Task: estimate the r2SCAN+rVV10 result for BiMg3Sb [P21/m].
Answer: volume 30 Å³ per atom

Task: estimate the r2SCAN+rVV10 result for B26N27Pd [P1].
Answer: shear modulus 90 GPa and Young's modulus 221 GPa

Q: What does HSE06 give for Ge on Al's site next to Ti on Al's site in wurtzite AlN [P63mc] (remark: shallow levels aren't counted)?
A: The highest stable charge is 2 e and the lowest stable charge is -2 e.

Q: What does r2SCAN give for AlIn7N4P4 [P3m1]?
A: The lattice constant a is 3.811 Å, the lattice constant c is 25.06 Å, the density is 5.324 g/cm³ and the mean distance to the nearest neighbour is 2.269 Å.

Q: What does r2SCAN give for Sr2Cu(PO4)2 [C2/m]?
A: The electron mass (along b) is 6.1 m_e and the electron mass (at 3° from a) is 14 m_e.

Q: What does r2SCAN give for AgLiMgY [F-43m] ((1+1) SL)?
A: The density is 4.295 g/cm³, the mean distance to the nearest neighbour is 3.059 Å, the lattice constant a is 7.065 Å, the mean distance from Mg to its 8 nearest neighbours is 3.059 Å and the mean distance from Li to its 8 nearest neighbours is 3.059 Å.

Task: estimate the PBEsol result for PbS3Zr [Pm-3m] (remark: doubtful).
Answer: mean electron mass 0.24 electron masses

Task: estimate the r2SCAN result for Cu2MgZn4 [I4/mmm].
Answer: permittivity at 633 nm (ε1) -22 and permittivity at 633 nm (ε2) 21